Computed values

With r²SCAN, we obtain for glaserite-type K3NaCr2O8 a volume of the conventional unit cell of 218.8 Å³ and a number of atoms in the cell of 14.

Calculations on Pb2TiSnO6 (P4mm) with PBEsol yield a volume of the conventional unit cell (Z = 1) of 130.3 Å³ and a volume per atom of 13.03 Å³.

Calculations on LiWO3(OH)·H2O (P21) with r2SCAN+rVV10 yield a volume of the conventional unit cell of 186.4 Å³, a number of atoms in the cell of 20 and a volume per atom of 9.320 Å³.

Calculations on BaAl2Sn2 intermetallic (P4/nmm) with r²SCAN yield a volume of the conventional unit cell of 276.1 Å³ and a number of atoms in the cell of 10.

With PBE+D3(BJ), we obtain for W4SSe7 (P3m1) a volume of the conventional unit cell (12 atoms) of 234.5 Å³.

With r²SCAN, we obtain for TiAuB (P-3m1) a volume of the conventional unit cell (Z = 2) of 78.23 Å³ and a volume per atom of 13.04 Å³.

With PBEsol, we obtain for B2 In3 P2 Sb3 (C2/m) a volume of the conventional unit cell of 414.2 Å³, a number of formula units Z of 2 and a volume per atom of 20.71 Å³.

Calculations on Al1 Ge1 Hf2 Si1 (Imm2) with optPBE-vdW yield a volume of the conventional unit cell of 175.8 Å³ and a number of atoms in the cell of 10.

Calculations on magnesium antimonate (P321) with r2SCAN+rVV10 yield a volume of the conventional unit cell (Z = 3) of 304.6 Å³.

With LDA, we obtain for As1 O6 P1 Sc2 (R3m) a volume of the conventional unit cell (hexagonal axes, Z = 3) of 412.4 Å³ and a volume per atom of 13.75 Å³.

With r²SCAN, we obtain for silver zinc aluminum telluride (AgZn2AlTe4) (I-42m) a volume of the conventional unit cell (16 atoms) of 474.2 Å³ and a volume per atom of 29.64 Å³.

With r²SCAN, we obtain for Cs2PdBi2 (Cmcm) a volume of the conventional unit cell of 835.4 Å³ and a number of formula units Z of 4.

Calculations on Ga2AlP3 (Cmc21) with PET-OMat-S (machine-learned potential) yield a volume of the conventional unit cell of 501.5 Å³ and a number of atoms in the cell of 24.

With PBE, we obtain for NbMo intermetallic (Cmmm) a volume of the conventional unit cell (4 atoms) of 67.30 Å³.

Calculations on Ge3 Hf1 O12 Sr4 (P-1) with r²SCAN yield a volume of the conventional unit cell of 233.8 Å³, a number of atoms in the cell of 20 and a volume per atom of 11.69 Å³.

With r²SCAN, we obtain for barium aluminum sulfide (I422) a volume of the conventional unit cell of 360.5 Å³ and a number of formula units Z of 2.